First-principles data

Cl2NbSe2, freestanding sheet, uniaxial strain of -1% in the sheet plane, transverse to the shortest primitive vector by HSE12 -> theoretical minimum direct band gap 2.506 eV